Calculated properties

r2SCAN+rVV10 gives Ti2TaS5 (Cmcm) a density of 5.04 g/cm³, an energy above competing phases of 18 meV/atom, a cohesive energy of 5.69 eV/atom and a states at Fermi level of 0.40 per eV per atom.